compound; symmetry; functional; reflectance at a wavelength of 450 nm [%]; reflectance at a wavelength of 550 nm [%]; reflectance at a wavelength of 633 nm [%]; reflectance at a wavelength of 650 nm [%]
TaNb6Ir; Pm-3; r²SCAN; 63; 65; 64; 64
La2CuAgAs2O2; P-4m2; r²SCAN; 31; 27; 21; 20
monoclinic Cu1 Pt3 Si5; C2/c; r²SCAN; 37; 42; 49; 52
hexagonal Ga1 Rh1 Ta1; P-62m; r²SCAN; 55; 55; 56; 56